Calculated properties

1. CaMg$_{3}$H$_{4}$N$_{4}$ (space group P2): r2SCAN+rVV10 (remark: doubtful: the cell and its end members may not have kept one structure) energy of mixing from MgHN and CaHN in the Ama2 structure 62.22 meV/atom